Simulation summary

Crystal, Space group, Functional, Result
La3Pt4Al4, Immm, r2SCAN, small-sphere absorption in water over the 400–700 nm range 16 μm²/μm³; small-sphere absorption in water over the 700–1350 nm range 5.6 μm²/μm³
Bi5Nb3O15, Pnc2, r2SCAN+rVV10, oxygen 2p occupation number per atom 4.9; DOS-weighted average of E − E_VBM over occupied O 2p states -2.90 eV
bilayer with WTe2 on top of PtSe2, -, HSE06 with r2SCAN's spin-orbit shift, calculated E_g(PtSe2) 1.74 eV; calculated E_g(WTe2) 1.14 eV
Sr2ZnGeSi2, P6_3/mmc, r2SCAN, modulus of elasticity in shear 33 GPa; elastic modulus 82 GPa
NaTa3N4, P-3m1, r2SCAN, D_calc 11.55 g/cm^3; cohesive energy E_c 6.57 eV per atom; DOS at the Fermi level 0.039 per eV per atom
Ca12PdZn6, Im-3, r2SCAN, cell volume per atom 29.5 A^3/atom
Zr4Ga2S, C2/m, PET-OMat-S (machine-learned potential), cell volume per atom 19.6 A^3/atom
BaCa2O3, P-3m1, r2SCAN, "lattice thermal conductivity along the most conductive direction at 300 K (BTE, r2SCAN) 4.33 W/mK"